Simulation summary

[r²SCAN+U] FeRuO4 [P21/c]: valence-band separation Ev1 − Ev2 within the VBM spin channel = 0.22 eV
[r2SCAN] Na4IrO4 [I4/m, No. 87]: valence-band separation Ev1 − Ev2 within the VBM spin channel = 0.50 eV
[r²SCAN+U] MnNbO4 [C2/m, No. 12]: valence-band separation Ev1 − Ev2 within the VBM spin channel = 0.18 eV
[r²SCAN+U] SrCoF4 [Ama2]: valence-band separation Ev1 − Ev2 within the VBM spin channel = 0.00 eV
[r²SCAN+U] Ba3Nb2VO9 [P-3m1]: valence-band separation Ev1 − Ev2 within the VBM spin channel = 0.09 eV
[r²SCAN+U] MgFeGe2O6 [C2/c, No. 15]: valence-band separation Ev1 − Ev2 within the VBM spin channel = 0.20 eV
[r2SCAN] NaPuAs2O7 [P1, No. 1]: valence-band separation Ev1 − Ev2 within the VBM spin channel = 0.02 eV
[r²SCAN+rVV10] CsEuTaS4 [P21/m, No. 11]: valence-band separation Ev1 − Ev2 within the VBM spin channel = 0.00 eV, energy separation between the spin-up and spin-down valence-band maxima = 2.19 eV
[r²SCAN+U] TlNi(CO3)2 [R-3, No. 148]: valence-band separation Ev1 − Ev2 within the VBM spin channel = 1.13 eV
[r2SCAN] CuFe(NO)(CN)5 [I4mm, No. 107]: valence-band separation Ev1 − Ev2 within the VBM spin channel = 0.26 eV
[r²SCAN+U+rVV10] FePCl8 [Pbcm, No. 57]: valence-band separation Ev1 − Ev2 within the VBM spin channel = 0.00 eV
[r²SCAN+rVV10] C6H20CuN4O6 [P-1, No. 2]: valence-band separation Ev1 − Ev2 within the VBM spin channel = 0.97 eV, energy separation between the spin-up and spin-down valence-band maxima = 0.47 eV